DFT results

| compound | space group | functional | result |
|---|---|---|---|
| LaS2 | Immm | HSE06 | unit cell volume (Z = 4) 317.2 Å³; volume per atom 26.44 Å³ |
| hexagonal gallium monosulfide | - | PET-OMAD-S+D3(BJ) (machine-learned potential) | cell volume V (Z = 4) 161.9 Å³ |
| Hf4NiSi | P4/mcc | PBEsol | unit cell volume (12 atoms) 213.7 Å³ |
| Rb3Fe4Cl12 | R-3 | r2SCAN+U+rVV10 | volume of the unit cell (hexagonal axes) 1422 Å³; number of formula units Z 3 |
| ScRh5In4 | C2/m | r2SCAN | conventional cell volume (20 atoms) 328.6 Å³ |
| CaCo2AsN | Cmcm | r2SCAN | volume of the unit cell (20 atoms) 272.2 Å³ |
| PtSb4 | Ccce | PBEsol | cell volume (20 atoms) 494.2 Å³; volume per atom 24.71 Å³ |
| Zn2SeS | R3m | PBEsol | volume of the conventional unit cell (hexagonal axes) 249.6 Å³; number of atoms in the cell 12 |